First-principles data

Bi2NiO6 [P42/mnm] by HSE06 → largest magnitude of the magnetisation integrated over one Ni-centred atomic sphere 1.71 μB
Sc5SiTe4 [I4/m, no. 87] by HSE06 → largest magnitude of the magnetisation integrated over one Sc-centred atomic sphere 0.12 μB
KCr(C2O4)2·2H2O [C2/m, no. 12] by HSE06 → largest magnitude of the magnetisation integrated over one Cr-centred atomic sphere 2.46 μB
Na2Mn3Cl8 [R-3m, no. 166] by HSE06 → largest magnitude of the magnetisation integrated over one Mn-centred atomic sphere 4.52 μB
K3ZnFe2F9 [C2, no. 5] by HSE06 → largest magnitude of the magnetisation integrated over one Fe-centred atomic sphere 3.44 μB
TlCr3O8 [P-3, no. 147] by HSE06 → largest magnitude of the magnetisation integrated over one Cr-centred atomic sphere 2.37 μB
CsTlNiBr4 [P2_1/m, no. 11] by HSE06 → largest magnitude of the magnetisation integrated over one Ni-centred atomic sphere 1.64 μB
CsVOF3 [Pbam, no. 55] by HSE06 → largest magnitude of the magnetisation integrated over one V-centred atomic sphere 0.73 μB, largest magnitude of the magnetisation integrated over one O-centred atomic sphere 0.11 μB
Ba2NiTaO6 [Fm-3m, no. 225] by HSE06 → largest magnitude of the magnetisation integrated over one Ni-centred atomic sphere 1.38 μB
NiReF6 [P-1, no. 2] by HSE06 → largest magnitude of the magnetisation integrated over one Ni-centred atomic sphere 1.75 μB, largest magnitude of the magnetisation integrated over one Re-centred atomic sphere 1.52 μB
ScCrF6 [Fm-3m, no. 225] by HSE06 → largest magnitude of the magnetisation integrated over one Cr-centred atomic sphere 2.43 μB
BaCu4VO(PO4)4 [P42_12, no. 90] by HSE06 → largest magnitude of the magnetisation integrated over one Cu-centred atomic sphere 0.76 μB, largest magnitude of the magnetisation integrated over one V-centred atomic sphere 0.72 μB